First-principles data

Ni2TiSn (Fm-3m); vdW-DF3-opt2; unit-cell volume (16 atoms): 224.3 Å³; volume per atom: 14.02 Å³
monoclinic lutetium gold scandium selenide LuAu2ScSe4 (P2_1/c); r2SCANh; volume of the unit cell: 787.5 Å³; number of formula units Z: 4
CoTe6Br3 (R-3c); GGA-PBE; unit cell volume (hexagonal axes): 2075 Å³; number of formula units Z: 6; volume per atom: 34.59 Å³
In4B2N3P3 (P3m1); rev-vdW-DF2; conventional cell volume: 191.8 Å³; number of formula units Z: 1
orthorhombic La-Ni-In compound LaNi3In6 (Pmmn); r2SCAN meta-GGA; cell volume: 402.2 Å³; number of formula units Z: 2
ZnTa2O6 (C2); GGA-PBEsol; volume of the unit cell: 222.8 Å³; number of atoms in the cell: 18; volume per atom: 12.38 Å³
rhombohedral Ir-Rh-Pt compound IrRh2Pt (R-3m); GGA-PBEsol; cell volume (hexagonal axes): 168.3 Å³; number of formula units Z: 3; volume per atom: 14.02 Å³
orthorhombic Na4Au2PSb (Amm2); r2SCAN meta-GGA; volume of the unit cell: 378.0 Å³; number of formula units Z: 2
orthorhombic cesium potassium bromide CsK2Br3 (Immm); GGA-PBEsol; unit-cell volume: 470.0 Å³; number of formula units Z: 2
orthorhombic hafnium beryllium silicide Hf2BeSi (Amm2); r2SCAN meta-GGA; cell volume: 129.8 Å³; number of formula units Z: 2
tetragonal titanium telluride TiTe (I4_1md); DFT-LDA; volume of the unit cell: 162.4 Å³; number of formula units Z: 4
tetragonal NaMn2CoPH5 (I4mm); r2SCAN+rVV10; volume of the unit cell: 192.6 Å³; number of formula units Z: 2
α-TeO2; SevenNet-l3i5+D3(BJ) (machine-learned potential); cell volume V: 175.8 Å³; number of atoms in the cell: 12; volume per atom: 14.65 Å³
SnSiO4 (Cc); rigid-ion Morse (force field) (remark: doubtful: it relaxed to a cell whose proportions differ from the given one's by over 8%); conventional cell volume: 395.0 Å³; number of atoms in the cell: 24
tetragonal Ru-Ag-Ga compound Ru4AgGa5 (P4/mmm); r2SCAN+SOC; unit cell volume (Z = 1): 140.7 Å³; volume per atom: 14.07 Å³
orthorhombic copper aluminum vanadium nitride CuAl2VN4 (Pmn2_1); r2SCAN meta-GGA; unit-cell volume: 172.0 Å³; number of atoms in the cell: 16
orthorhombic Y-Ni-Zn compound YNi5Zn7 (Imm2); r2SCAN meta-GGA; unit cell volume: 349.2 Å³; number of atoms in the cell: 26
orthorhombic Ta-V-Pd compound TaV2Pd2 (Fmmm); HSE06 hybrid DFT; unit cell volume (Z = 4): 296.9 Å³
In2AlAs2Bi (Imm2); rVV10; unit cell volume: 375.3 Å³; number of atoms in the cell: 12
cubic iron silicide FeSi (F-43m); GGA-PBEsol; unit cell volume (8 atoms): 132.8 Å³
tetragonal Sc-Ru-Ag compound Sc2RuAg2 (I4/mmm); r2SCAN+SOC; cell volume: 177.1 Å³; number of formula units Z: 2
orthorhombic In3Ga2As4Sb (Imm2); MACE-MPA-0 (machine-learned potential); cell volume: 571.5 Å³; number of formula units Z: 2; volume per atom: 28.58 Å³
orthorhombic copper indium titanium sulfide CuInTiS3 (Cmcm); r2SCAN meta-GGA; unit cell volume (24 atoms): 461.8 Å³; volume per atom: 19.24 Å³
monoclinic lanthanum cadmium manganese oxide La2CdMnO6 (P2_1/c); GGA-PBE; cell volume: 265.8 Å³; number of atoms in the cell: 20; volume per atom: 13.29 Å³
orthorhombic thallium indium sulfide TlInS (Cmcm); GGA-PBEsol; cell volume V: 320.8 Å³; number of atoms in the cell: 12; volume per atom: 26.73 Å³
tetragonal Sr2Ge3Al5 (P-4m2); PET-MAD-S 1.6 (machine-learned potential); cell volume: 221.0 Å³; number of atoms in the cell: 10; volume per atom: 22.10 Å³
rhombohedral TiZrCN (R3m); rev-vdW-DF2; volume of the unit cell (hexagonal axes, 12 atoms): 133.6 Å³
tetragonal Au2ZnGeTe4 (I-4); GGA-PBEsol; unit cell volume (Z = 2): 468.4 Å³
Fe2Co3Ni3 (P-4m2); PET-OMat-S (machine-learned potential); cell volume V (Z = 1): 87.95 Å³
breithauptite (NiSb); r2SCAN+rVV10; cell volume V: 67.68 Å³; number of atoms in the cell: 4; volume per atom: 16.92 Å³
orthorhombic hafnium aluminum arsenide Hf3AlAs (Cmcm); HISS; unit cell volume: 415.5 Å³; number of atoms in the cell: 20
orthorhombic Ti-Ta-W compound TiTaW4 (Cmmm); GGA-PBEsol; cell volume (Z = 2): 191.0 Å³; volume per atom: 15.91 Å³